Simulation summary

1. BiRbS2 [R-3m, rhombohedral]: r2SCAN+rVV10 magnetic moment per formula unit 0.00 μB
2. Co7Mo3W3 [R3m, rhombohedral]: BLYP (remark: another spin order may be lower) magnetic moment per formula unit 1.15 μB
3. NiFe4 [R-3m, rhombohedral]: r2SCAN magnetic moment per formula unit 12.15 μB
4. Bi3GeVMoO12 [P2]: r2SCAN magnetic moment per formula unit 0.00 μB
5. MnBiO3 [R3c, rhombohedral]: rev-vdW-DF2 magnetic moment per formula unit 4.0 μB
6. MnNiLi2O4 [I-4m2, tetragonal]: r2SCAN+U magnetic moment per formula unit 5.00 μB
7. BeNi [Pm-3m, cubic]: r2SCAN magnetic moment per formula unit 0.00 μB
8. LaCrGe3 [P63/mmc]: PBE magnetic moment per formula unit 1.27 μB
9. Ag7BeHgIn23As16Se16 [P1]: HSEsol magnetic moment per formula unit 0.00 μB
10. CaAlO5As [C2/c, monoclinic]: r2SCAN+rVV10 magnetic moment per formula unit 0.00 μB
11. Au4Cr [I4/m, tetragonal]: PBE (remark: other calculations of this phase find no net moment) magnetic moment per formula unit 3.87 μB
12. As3Se4 [C2/m]: r2SCAN+rVV10 magnetic moment per formula unit 0.00 μB
13. BiLa2Te [I41/amd, tetragonal]: r2SCAN+rVV10 magnetic moment per formula unit 0.00 μB
14. CdCsI3 [Cmmm, orthorhombic]: HSE06 magnetic moment per formula unit 0.00 μB
15. Pd2GdO4 [I41/a, tetragonal]: r2SCAN (remark: the magnetic order is undecided) magnetic moment per formula unit 0.00 μB
16. Hg2PoS [I-42d, tetragonal]: r2SCAN+rVV10 magnetic moment per formula unit 0.00 μB